{"formula": "tetragonal ordered Cd0.5Zn0.5SiP2", "sg": "I-4, no. 82", "xc": "HSE", "calculated least direct gap [eV]": 2.12, "density [g/cm³]": 3.69, "energy above competing phases [meV/atom]": 11}